crystal, symmetry, case, functional, result
NbMnGa2, P4/mmm, -, r²SCAN, states at the Fermi level 0.29 per eV per atom
C20H34N2NiO4P2S4, P-1, -, r²SCAN+rVV10, hole mass (along a) 4.4 m_e; hole mass (at 2° from the normal to the ac plane) 35 m_e
Y4GeSe3, I4/mmm, -, r²SCAN, unscreened plasma energy of free electrons 4.43 eV; least unscreened plasma energy over polarisations 3.88 eV; lowest plasmon 16.61 eV; sunlight absorbed by an opaque piece 56 %; daylight through a 10 nm film 54 %; width of hyperbolic range 0.00 eV
CuGaZrSe3, Cmcm, -, r²SCAN, electron density of states mass 3.5 m_e; effective density of conduction states at 300 K 1.6e+20 per cm³; distance to the next conduction band 0.00 eV; hole mass 0.50 m_e; hole density of states mass 0.74 m_e; effective density of valence states at 300 K 1.6e+19 per cm³
Hf4NiGaN2, P-6m2, -, rSCAN, density of states within about 0.2 eV of the Fermi level 0.595 states/eV per atom
barite-type SrSO4, -, oxygen self-interstitial, DD-RSH-CAM, transition level above valence band (+2/+1) 1.80 eV; transition level below conduction band (+2/+1) 8.87 eV; transition level above valence band (+1/0) 3.11 eV; transition level below conduction band (+1/0) 7.57 eV; transition level above valence band (0/-2) 5.63 eV; transition level below conduction band (0/-2) 5.04 eV
POFCl2, P21/c, at 2 GPa, G0W0+BSE, binding energy of the lowest direct exciton 2.594 eV; energy of the lowest bright exciton 7.151 eV; refractive index at 589 nm with excitons 1.643
NaTcMnAs2, I-4m2, -, r²SCAN, magnetisation 0.40 T; spin polarisation at Fermi level -33 %